DFT results

crystal  symmetry  theory  mean separation ⟨d⟩ between titanium and its 7 closest neighbors [Å]  mean separation ⟨d⟩ between zirconium and its 7 closest neighbors [Å]
Hf₄Zr₂TiIrSi₈  Pm, No. 6  DFT (r2SCAN)  2.685  2.731